crystal; method; remark; volume change relative to the constituent elements [%]; formation enthalpy ΔHf [eV/atom]; energy relative to the lowest-energy decomposition products [eV/atom]
PdAl2 with Ag substituted for 1 of the 7 Pd atoms and Bi for 1 of the 14 Al atoms; r2SCAN; -; 7.61; -0.494; 0.087
Cu4Al with Pt substituted for 2 of the 16 Cu atoms and Pb for 1 of the 4 Al atoms; r2SCAN; it fails the test of stability; -2.32; -0.108; 0.17